We ran r²SCAN on BaGe2 in P-3m1 and found that its unit-cell volume (Z = 1) is 83.82 Å³ and its volume per atom is 27.94 Å³.